Crystal, Symmetry, System, Functional, Remark, Formation energy with the Fermi level at midgap [eV]
Ag2ZnSnTe4, I-4, "Li on Zn's site, in the growth that favours it most", r²SCAN+rVV10 with HSE06 band edges, -, 0.16
ZnGaON, Pca21, "Zn vacancy, in equilibrium with the phases into which the crystal would decompose", r²SCAN with HSE06 band edges, -, 4.40
Sr2ZnP2, Ibam, "Er on Sr's site, in the growth that favours it most", r²SCAN+rVV10 with HSE06 band edges, -, 1.01
YSc2In3Se6, "C2/m, monoclinic", "Zr at the Y position (ZrY), Δμ at the growth limit of lowest defect ΔHf", r²SCAN+rVV10 with HSE06 band edges, -, 0.48
wolframite-type InVO4, "P2/c, monoclinic", "N at the O position (N_O), 4g site at (0.25, 0.12, 0.61), under growth conditions most favorable to the defect", r²SCAN with HSE06 band edges, -, 3.35
Ag2SnGeS4, "Pmn21, orthorhombic", "Sn-on-Ag antisite (SnAg), Δμ at the growth limit of lowest defect ΔHf", r²SCAN with HSE06 band edges, further charges may be stable, 1.03
monoclinic ZrO2, P21/c, "Cl on O's site, site 4e at 0.43 0.17 0.66, in the growth that favours it most", r²SCAN with HSE06 band edges, further charges may be stable, 0.64
CaGeSiO5, "C2/c, monoclinic", "interstitial H (H_i), Δμ at the growth limit of lowest defect ΔHf", r²SCAN with HSE06 band edges, further charges may be stable, 0.93